Q: What does HSE06 give for the (11-20) surface of SrCaNCl (R3m) (11.2 Å film)?
A: The calculated E<sub>g</sub>^dir is 1.880 eV.

Task: estimate the r2SCAN+U+rVV10 shifted to the HSE06 gap result for NiCo<sub>2</sub>O<sub>6</sub> (Cmce).
Answer: n<sub>a</sub>(589 nm) 3.61, refractive index n along [010] at λ = 589 nm 3.54 and n (E ∥ c, λ = 589 nm) 2.69

Task: estimate the HSE06 + SOC result for ZnSnSbAs (R3m).
Answer: intrinsic carrier concentration at 300 K 4.2e+16 per cm³, intrinsic carrier concentration at 600 K 1.5e+18 per cm³ and intrinsic carrier concentration at 900 K 6.9e+18 per cm³

Task: estimate the r²SCAN result for Ca<sub>6</sub>Ge<sub>2</sub>N (Fm-3m).
Answer: number of electrons outside the atoms per formula unit 0.52

Q: What does r2SCAN+rVV10 give for the Fe(110)/monolayer HfS<sub>2</sub> contact?
A: The W<sub>ad</sub> (unrelaxed) is 1.619 J/m^2, the interfacial spacing is 1.954 Å, the contact work function is 5.041 eV and the vacuum level with the sheet relative to that without it is 0.004 eV.

Task: estimate the r²SCAN result for Ag<sub>2</sub>SiS<sub>3</sub> (Cc).
Answer: modulus of elasticity in shear 13.9 GPa, tensile modulus 38.6 GPa, Poisson's ratio ν 0.39, mass density 4.44 g/cc, K 56.1 GPa and universal elastic anisotropy index 1.6
When Ag2SiS3 (monoclinic, P21/c) is measured, the density is 4.3988 g/cm³ (calculated from X-ray cell).

Task: estimate the r2SCAN+U result for Ag<sub>2</sub>NiF<sub>5</sub> (Pbam) (remark: has imaginary modes).
Answer: most negative vibrational frequency of the lattice -47 1/cm

Q: What does r²SCAN give for γ-Bi<sub>2</sub>MoO<sub>6</sub> (evaluated at temperature T = 300 K)?
A: The lattice thermal conductivity κ<sub>L</sub> is 1.7 W/(m K), the lattice thermal conductivity κ<sub>pure</sub> of isotopically pure material is 1.7 W/(m K), the lattice thermal conductivity at a grain size of 100 nm is 1.5 W/(m K), the thermal diffusivity of the lattice is 0.70 mm²/s, the constant-volume heat capacity is 2.36 MJ/(m³ K) and the anharmonic phonon line width in % of frequency (heat-capacity-weighted average) is 4.5.